With HSE06, we obtain for a random alloy of Y0.75La1.25O3 in Ia-3 a calculated band gap with spin-orbit coupling of 5.03 eV, a calculated least direct gap of 5.23 eV and a calculated gap bowing of 0.69 eV.
With HSE06, we obtain for ZrRuAu2 in P4/mmm a calculated band gap with spin-orbit coupling of 0.00 eV.